Simulation summary

Formula & Space group & Theory & Volume [Å³ per atom] \\
\hline
CeIrPt & #74 & DFT-HSE06 & 18 \\
Sb3AsS6 & #26 & r2SCAN+rVV10 & 24 \\
CeIClF & R3m & r2SCAN+rVV10 & 27 \\
Sc2Rh6B & #225 & DFT-r2SCAN & 14 \\
Mg3IrO5 & #31 & DFT-r2SCAN & 10 \\
HfNi2Si2 & #69 & DFT (LDA) & 13 \\
ordered NaBr0.5I0.5 & #166 & BEEF-vdW & 31 \\
WSn2 & #70 & DFT-PBEsol & 20 \\